- W4Mo (I4/m): r²SCAN (remark: metallic, and in good metals electrons carry most of the heat) B/G 2.03, P-wave velocity V_P 5.44 km/s, sound velocity v_T (shear mode) 2.97 km/s, average acoustic velocity 3.31 km/s, Debye temp. 392 K, theoretical minimum κ_L 1.0 W m⁻¹ K⁻¹
- P-3m1 TiSe2(0001) on C2/c SrSiO3(11-1): r2SCAN+rVV10 minimum distance across the interface d_min 1.89 Å, interfacial dipole shift 0.745 eV
- TiCr2AlC2 (titanium chromium aluminum carbide) (P63/mmc), +1.12% shear strain between [11-20] and [0001]: GGA-PBEsol magnetic moment per atom 0.23 μB per atom
- BaSn2Te3 (barium tin telluride) (P-3m1), +2.4% uniaxial strain along [0001], other dimensions held: GGA-PBEsol energy relative to the unstrained structure 3.669 meV/atom, axial stress under uniaxial loading (tensile positive) 1.503 GPa